TiO2(112) [I4_1/amd]/tetragonal AlInP2(112) [zincblende (110)] junction | r2SCAN+rVV10 with HSE06 band edges | valence offset (film less substrate): -2.95 eV | conduction offset (film less substrate): -1.55 eV
monoclinic ZnV2O6(001)/trigonal SrMg2Bi2(0001) junction | r2SCAN+rVV10 with HSE06 band edges | valence offset (film less substrate): -3.53 eV | conduction offset (film less substrate): -0.52 eV
P-4m2 AlInAs2(100) [zincblende (110)] on P-3m1 HfSe2(0001) | r2SCAN+rVV10 with HSE06 band edges | valence offset (film less substrate): 0.44 eV | conduction offset (film less substrate): 0.84 eV
rhombohedral PrAlO3(11-20)/orthorhombic Si2N2O(110) junction, lattice match 2 | r2SCAN+rVV10 with HSE06 band edges (remark: 4f levels left out) | valence offset (film less substrate): -0.844 eV | conduction offset (film less substrate): -2.05 eV
rhombohedral KHoS2(0001)/trigonal MgI2(0001) junction | r2SCAN+rVV10 with HSE06 band edges (remark: 4f levels left out) | valence offset (film less substrate): 3.54 eV | conduction offset (film less substrate): 2.58 eV
Fm-3m CaS(100) on P4/nmm Bi2OS2(001) | r2SCAN+rVV10 with HSE06 band edges | valence offset (film less substrate): -0.497 eV | conduction offset (film less substrate): 1.96 eV
Pmc21 AlInN2(010) [wurtzite (10-10)] on P3221 SiO2(10-10) | r2SCAN+rVV10 with HSE06 band edges | valence offset (film less substrate): 2.41 eV | conduction offset (film less substrate): -2.94 eV
F-43m CdS(110) on Cmcm CaPtO3(110) | r2SCAN+rVV10 with HSE06 band edges | valence offset (film less substrate): -0.843 eV | conduction offset (film less substrate): -1.84 eV
cubic ZrO2(111)/hexagonal ZnO(10-10) junction | r2SCAN+rVV10 with HSE06 band edges | valence offset (film less substrate): -0.47 eV | conduction offset (film less substrate): 2.00 eV
cubic GaAs(110)/cubic InP(110) junction | r2SCAN+rVV10 with dielectric-dependent hybrid r2SCAN band edges | valence offset (film less substrate): 0.38 eV
cubic AlP(110)/cubic SiGe(110) junction, lattice match 2 | HSE06 (remark: this method missed its lab check) | valence offset (film less substrate): -1.45 eV | conduction offset (film less substrate): -0.22 eV
cubic Mg2Ge(110)/cubic ScPdSb(110) junction | r2SCAN+rVV10 with HSE06 band edges | valence offset (film less substrate): -0.53 eV | conduction offset (film less substrate): -0.51 eV